DFT results

Ba2TaN3 (space group C2/c), at 300 K by DFT-r2SCAN => lattice thermal conductivity (a) 2.2 W/(m K), lattice thermal conductivity (b) 1.6 W/(m K), lattice thermal conductivity (c) 1.6 W/(m K)
ZnBeTe₂ (space group No. 8) by r²SCAN+rVV10 and r²SCAN (remark: signs depend on the cell's orientation) => piezoelectric stress coefficient (e11) 0.12 C/m², piezoelectric stress coefficient (e12) -0.03 C/m², piezoelectric stress coefficient (e13) 0.03 C/m², piezoelectric stress coefficient (e15) 0.11 C/m², piezoelectric stress coefficient (e24) 0.00 C/m², piezoelectric stress coefficient (e26) -0.04 C/m²
CaRhP (space group No. 198) by DFT-PBEsol (remark: without LO-TO splitting) => top optical phonon 415 cm-1
YZrRu2 (space group Fm-3m) by DFT-r2SCAN => absorption of a small sphere in water (400 to 700 nm) 13 μm²/μm³, absorption of a small sphere in water (700 to 1350 nm) 6.4 μm²/μm³
VPd₆Ag (space group No. 225), (311) facet by DFT-r2SCAN => surface energy 1.63 J/m2
cubic SrTcO₃ by DFT-r2SCAN => bulk modulus 191 GPa
cubic GeV₄S₈ by DFT-r2SCAN => nearest neighbours (Ge–S) 2.27 Å, nearest neighbours (V–S) 2.30 Å
B19 TiAu (space group Pmma) by DFT-r2SCAN => highest phonon frequency 234 cm-1, mean phonon frequency 140 cm-1, Debye temperature of the mean phonon frequency 269 K, widest phonon gap 0 cm-1, zero point energy 26.1 meV/atom, isochoric specific heat at 298 K 0.195 J/(g K)
AuSn₃Sb₂ (space group No. 71) by r²SCAN+rVV10 => bulk modulus 64 GPa
ScHfAg₄ (space group No. 123) by DFT-PBEsol => volume 18.0 Å³/atom
Rb2Te2 (space group Pbam) by r²SCAN and r²SCAN+rVV10 => electronic permittivity 5.56, ionic permittivity 3.66, refractive index 2.36, birefringence 0.724, reflectance below the gap 0.164, electronic polarisability 22.2 Å³ per formula unit
C₁₀H₁₄CuIS₂ (space group No. 12), holes by r²SCAN + SOC (remark: The holes are so heavy that they may hop rather than move in bands, which the calculation assumes) => Seebeck coefficient at 300 K (doping 1e+18 per cm³) 710 μV/K, Seebeck coefficient at 300 K (doping 1e+19 per cm³) 512 μV/K, Seebeck coefficient at 300 K (doping 1e+20 per cm³) 312 μV/K, Seebeck coefficient at 300 K (doping 1e+21 per cm³) 90 μV/K
Li₂BaZn₂Si₂ (space group No. 166) by DFT-r2SCAN => field gradient's asymmetry (Zn) 0.00, quadrupole coupling size (Zn) 29.7 MHz, highest NQR line (Zn) 8.91 MHz, field gradient Vzz (Si) -0.79 ×10²¹ V/m², field gradient's asymmetry (Si) 0.00
W2SeTe3 (space group Pmc21), sheet, 3 layers by DFT-HSE06 => calculated smallest direct gap 1.051 eV
Pr₂O₂Te (space group No. 139), (100) facet, t_film = 7.9 Å by DFT-PBEsol => net moment 0.80 μB/atom
Cu2Ag7 (space group I4/mmm) by DFT-r2SCAN => density 10.18 g/cm³, energy above competing phases 35 meV/atom, cohesive energy 3.06 eV/atom, states at Fermi level 0.27 per eV per atom
MgPt₇Ge₂ (space group No. 139) by DFT-r2SCAN => field gradient Vzz (Mg) -0.09 ×10²¹ V/m², field gradient's asymmetry (Mg) 0.00, quadrupole coupling size (Mg) 0.435 MHz, highest NQR line (Mg) 0.130 MHz, field gradient Vzz (Ge) 1.13 ×10²¹ V/m², field gradient's asymmetry (Ge) 0.00
TiNiGe (space group No. 187) by DFT-HSE06 => calculated band gap 0.00 eV
Nd₂AlO₃N (space group No. 107) by DFT-HSE06 (remark: 4f levels left out) => calculated band gap 2.03 eV
UBi₂ (space group No. 129), (100) facet, t_film = 11.0 Å by DFT-PBEsol (remark: not the ground state) => net moment 0.67 μB/atom
Cu₂Sb (space group No. 12) by r²SCAN+rVV10 => energy of formation 0.09 eV/atom; vs expt.: Cu2Sb (γ, P4/nmm): formation enthalpy -12.6 kJ/mol, or -0.0435 eV/atom
Ge₂SeTe (space group No. 160) by DFT (LDA) => lowest optical phonon at the zone centre (negative if imaginary) 62.82 cm⁻¹
YCu₃(OH)₆Cl₃ (space group No. 164) by DFT-r2SCAN => energy above hull 0.0 meV/atom, cohesive energy 4.03 eV/atom, density 3.66 g/cm³
Y₂ZrGeSe₆ (space group No. 12) by r²SCAN+rVV10 => energy of formation -1.54 eV/atom